Calculated properties

Within HSE06, SrMgNF [R3m, no. 160] is found to have a unit cell volume (hexagonal axes) of 226.3 Å³ and a number of atoms in the cell of 12.
Within HISS, yttrium monotelluride [P4/nmm, no. 129] is found to have a unit cell volume (Z = 2) of 115.2 Å³.
antifluorite disodium telluride was studied in SCAN, where its unit cell volume equals 382.3 Å³ and its number of atoms in the cell equals 12.
Within PBEsol, Zn$_3$MgO$_4$ [P$\bar{4}$3m, no. 215] is found to have a unit cell volume of 94.74 Å³ and a number of formula units Z of 1.
Within r²SCAN, MoWO$_6$ [Imma, no. 74] is found to have a unit cell volume of 450.6 Å³ and a number of formula units Z of 4.
Sr3VSb3 [Cmme] was studied in r²SCAN, where its unit cell volume equals 980.6 Å³, its number of atoms in the cell equals 28 and its volume per atom equals 35.02 Å³.
monoclinic Nb$_6$C$_5$ was studied in HSE06, where its unit cell volume (Z = 2) equals 263.9 Å³.
Within SCAN, ZrHfBa$_2$O$_6$ [P4/mmm, no. 123] is found to have a unit cell volume of 145.7 Å³, a number of formula units Z of 1 and a volume per atom of 14.57 Å³.
Sn$_2$Cr [P6$_4$22, no. 181] was studied in MACE-MPA-0 (machine-learned potential) (remark: not the ground state), where its unit cell volume (Z = 3) equals 197.7 Å³.
Ga$_2$AuSrSi [I4mm, no. 107] was studied in PBE, where its unit cell volume equals 211.7 Å³ and its number of atoms in the cell equals 10.
Within r²SCAN+rVV10, Mn$_2$Li$_2$OS$_2$ [I4/mmm, no. 139] is found to have a unit cell volume (Z = 2) of 207.8 Å³ and a volume per atom of 14.84 Å³.
PtW [Pmmn, no. 59] was studied in r²SCAN, where its unit cell volume (4 atoms) equals 61.84 Å³.
Within MACE-MPA-0 (machine-learned potential), HfC$_2$ [Cmmm, no. 65] is found to have a unit cell volume (Z = 2) of 64.85 Å³.
Within r²SCAN+D3(BJ)-ATM, bismuth orthoniobate [I4$_1$/a, no. 88] is found to have a unit cell volume (Z = 4) of 318.6 Å³.
PbBa [P$\bar{1}$, no. 2] was studied in PBEsol (remark: doubtful: it relaxed to a cell whose proportions differ from the given one's by over 8%), where its unit cell volume equals 291.0 Å³ and its number of atoms in the cell equals 8.
TiSnTaS6 [R3] was studied in rev-vdW-DF2, where its unit cell volume (hexagonal axes, Z = 3) equals 570.0 Å³.